Simulation summary

CoCu3Al6 (P3m1) by HSE06 hybrid DFT → volume of the conventional unit cell 143.0 Å³, number of atoms in the cell 10, volume per atom 14.30 Å³
Co<sub>4</sub>NbTi (Pmma, no. 51) by r2SCAN meta-GGA (remark: doubtful) → cell volume 152.3 Å³, number of formula units Z 2
CrSb<sub>2</sub>Zr<sub>5</sub> (I4/mcm, no. 140) by r2SCAN meta-GGA → volume of the unit cell (Z = 4) 692.8 Å³
C18H9Cl3FeI2 (P-1) by r2SCAN+rVV10 → cell volume V (66 atoms) 888.4 Å³, volume per atom 13.46 Å³
BNbRe<sub>2</sub> (Pnma, no. 62) by r2SCAN meta-GGA → volume of the unit cell 209.8 Å³, number of formula units Z 4
GeHf<sub>2</sub>O<sub>8</sub>Ti (P1, no. 1) by GGA-PBE → volume of the unit cell (12 atoms) 130.6 Å³
Pb<sub>2</sub>SeTe (P4/mmm, no. 123) by GFN1-xTB (tight binding) → volume of the conventional unit cell (4 atoms) 112.9 Å³
Cs4CuAgAs2 (C2/m) by r2SCAN meta-GGA → unit cell volume 577.6 Å³, number of formula units Z 2
Br<sub>9</sub>Cs<sub>3</sub>Mn<sub>2</sub>Sr (P-3m1, no. 164) by r2SCAN+U+rVV10 → unit cell volume (15 atoms) 510.1 Å³
cubic CoF<sub>6</sub>Zr by PET-OMat-S (machine-learned potential) (remark: not the ground state) → volume of the unit cell 539.5 Å³, number of atoms in the cell 32
AlBCu<sub>2</sub>S<sub>4</sub> (P-42m, no. 111) by HSE06 hybrid DFT → cell volume V (8 atoms) 131.0 Å³, volume per atom 16.37 Å³
gamma-InSe by HSE06+D3 → cell volume V (hexagonal axes) 361.3 Å³, number of atoms in the cell 12
SrLaO4 (Cm) by WC → unit-cell volume 190.1 Å³, number of formula units Z 2
AuReN2 (P42/mmc) by r2SCAN meta-GGA → volume of the unit cell 124.1 Å³, number of formula units Z 2
triclinic indium niobium ruthenium sulfide (InNbRuS5) (P1, #1) by r2SCAN+rVV10 → unit cell volume (64 atoms) 1263 Å³
Ti4C3 (C2/m) by r2SCAN meta-GGA → conventional cell volume 162.4 Å³, number of formula units Z 2
MoTaW<sub>6</sub> (Cmmm, no. 65) by r2SCAN+SOC → unit cell volume 257.4 Å³, number of atoms in the cell 16, volume per atom 16.09 Å³
TlHCO<sub>2</sub> (Pnna, no. 52) by r2SCAN meta-GGA → unit cell volume (20 atoms) 311.4 Å³
SrRuO3 (Cmcm) by r2SCAN meta-GGA → unit cell volume (Z = 4) 258.0 Å³
Ag3MnBr7 (Cm) by r2SCAN+U+rVV10 → unit cell volume 648.6 Å³, number of formula units Z 2
kesterite-type Cu<sub>2</sub>SiTe<sub>4</sub>Zn by HSE06 hybrid DFT → volume of the conventional unit cell (16 atoms) 430.7 Å³
GeLi<sub>2</sub>O<sub>5</sub>Ti (P4/nmm, no. 129) by revPBE+D3 → cell volume 193.7 Å³, number of formula units Z 2
BaGeK<sub>2</sub>O<sub>4</sub> (I-4, no. 82) by GGA-PBEsol → volume of the unit cell 318.8 Å³, number of formula units Z 2
Hf<sub>2</sub>KLaO<sub>6</sub> (Amm2, no. 38) by GGA-PBE → cell volume (20 atoms) 282.0 Å³, volume per atom 14.10 Å³